tetragonal HfTaCu (P4/nmm); AM05; volume of the unit cell (Z = 2) 100.3 Å³
BaZnO2 (Pna21); r²SCAN; unit cell volume 272.8 Å³; number of atoms in the cell 16
rhombohedral Al(NH₃)Br₃ (R3m); rev-vdW-DF2; unit cell volume (hexagonal axes, Z = 3) 490.1 Å³; volume per atom 20.42 Å³
CsNO3 (P31); PBEsol; unit-cell volume (45 atoms) 779.4 Å³
NdTm3S6 (P21/m); r²SCAN; cell volume V (20 atoms) 457.8 Å³; volume per atom 22.89 Å³
rhombohedral In₄Al₃As₄P₃ (R3m); PBEsol; cell volume V (hexagonal axes) 1037 Å³; number of atoms in the cell 42; volume per atom 24.70 Å³
trigonal Hf₄TiNbN₆ (P3m1); LDA; cell volume V (Z = 1) 128.8 Å³
monoclinic Co₃Ni₃GeSi₂ (Pm); PBEsol; volume of the unit cell (9 atoms) 100.7 Å³; volume per atom 11.19 Å³